| Formula | Space group | Case | measured | Functional | Remark | Result |
|---|---|---|---|---|---|---|
| hcp barium metal | P63/mmc, no. 194 | started as hcp | - | r²SCAN | - | density of states within about 0.2 eV of the Fermi level 1.628 states/eV per atom; energy relative to the bcc structure 34.62 meV/atom |
| CsAuMgTe2 | Cmme, no. 67 | - | - | PBEsol | - | lowest optical phonon at the zone centre (negative if imaginary) -26.77 cm⁻¹ |
| ordered InAs0.25P0.75 | P-43m, no. 215 | O dopant on a P site | - | r2SCAN+rVV10 with HSE06 band edges | - | emission width at 300 K (hole capture at charge 0) 0.21 eV |
| PdPt6Ge | Fmmm, no. 69 | - | - | r²SCAN | - | nearest neighbours (Pd–Pt) 2.73 Å; nearest neighbours (Pt–Ge) 2.73 Å; nearest neighbours (Pt–Pt) 2.74 Å |
| tetramanganese nitride (Mn4N) | Pm-3m, no. 221 | - | saturation moment per atom 0.228 μB (fcc) | BLYP | doubtful | net moment 0.30 μB/atom |
| BaGeRuO6 | P312, no. 149 | - | - | r2SCAN and HSE06 | - | strongest infrared line 477 cm-1; strongest infrared line's intensity 2744 km/mol; total infrared intensity 7769 km/mol; highest polar longitudinal frequency 718 cm-1 |
| interface between CuZn(110) and olivine-structured BeAl2O4(100) | - | - | - | r2SCAN+rVV10 | this method failed a lab check: a work of adhesion's change between two substrates | work of separation 1.59 J/m²; work of adhesion (at most twice the metal's surface energy) 1.59 J/m²; contact angle 91 degrees |
| C15H9BrN2O | P-1, no. 2 | - | - | r2SCAN+rVV10 | - | volume 10.8 Å³/atom |